tetragonal Sr5Bi2O2(101) in P4/mmm (half a plane of Bi termination above Sr, from the bulk band edges) was studied in r2SCAN+rVV10, where its surface electron affinity equals 2.62 eV. tetragonal Hf2NiRuSb2(001) in I-42d (Hf2Sb2 termination above NiRu, from the bulk band edges) was studied in r²SCAN, where its surface electron affinity equals 3.24 eV. Within r²SCAN, the (001) surface of BeP2 in P41212 (ending in BeP over 2 P, from the bulk band edges) is found to have a surface electron affinity of 3.95 eV. Within r²SCAN, monoclinic K2HgTe2(010) in C2/m (10.6 Å thick film) is found to have a surface electron affinity of 2.75 eV. The (100) surface of BaIn2Te4 in P4/nbm (12.7 Å film) was studied in r2SCAN+D3(BJ)-ATM, where its surface electron affinity equals 4.10 eV. Within HSE06, the (001) surface of Zr2FePdBi2 in I-42d (ending in Zr2Bi2 over FePd, from the bulk band edges) is found to have a surface electron affinity of 3.05 eV. Within HSE06, the (103) surface of Cu(IO3)2 in P21/m (ending in I over IO3 (out of Cu2I2O6), 2 O, I, O (out of 3 O), Cu2IO3 (out of Cu2I2O6), 2 O, O and I, from the bulk band edges) is found to have a surface electron affinity of 2.37 eV. Within r2SCAN+rVV10, the (100) surface of PdPS in Pbcn (ending in S over Pd, from the bulk band edges) is found to have a surface electron affinity of 4.75 eV. The (1-10) surface of C22H18CuN10O14S4 in P-1 (ending in O over half a plane of O2N2H2, H, C2O and N, from the bulk band edges) was studied in HSE06, where its surface electron affinity equals 4.06 eV. Within HSE06, the (10-1) surface of BaIn2P2 in P21/m (ending in In over 2 P, from the bulk band edges) is found to have a surface electron affinity of 2.82 eV. anti-K2NiF4-type Ba4Sb2O(101) (half a plane of BaO termination above Ba, from the bulk band edges) was studied in HSE06, where its surface electron affinity equals 1.31 eV. orthorhombic CaPtAs(110) in Pmc2_1 (7.8 Å thick film) was studied in HSE06, where its surface electron affinity equals 3.24 eV.